Formula; Space group; Case; Theory; Remark; Surface ionization potential (semilocal DFT) [eV]; Surface electron affinity at the semilocal level [eV]
TiSi7C8; F-43m; (110) surface plane; r2SCAN+rVV10; from the mean of two faces 0.9 eV apart; 6.06; 3.87